Computed values

| Formula | Space group | Case | Method | Remark | Result |
|---|---|---|---|---|---|
| Al<sub>16</sub>Ni<sub>3</sub>Sc<sub>4</sub> | P4/mmm | - | DFT (r2SCAN) | - | mean Bader effective charge Q<sub>B</sub> of Sc 1.34 e; mean Bader effective charge Q<sub>B</sub> of Ni -3.46 e; mean Bader effective charge Q<sub>B</sub> of Al 0.31 e |
| PNF<sub>2</sub> | Cmc2<sub>1</sub> | substitutional O impurity at the N site (O<sub>N</sub>) | r2SCAN+rVV10 with HSE06 band edges | further charges may be stable | zero-phonon line energy E<sub>ZPL</sub> for capture of an electron by the defect with charge 0 3.88 eV; lattice reorganization energy λ (e⁻ capture, initial q = 0) 2.25 eV; avg. phonon energy (e⁻ capture at q = 0) 77 meV; classical energy barrier to non-radiative electron capture by the defect in charge state 0 0.29 eV; E<sub>em</sub> (radiative e⁻ capture, initial charge 0) 1.63 eV; FWHM at 300 K of the luminescence from electron capture by a centre of charge 0 1.03 eV |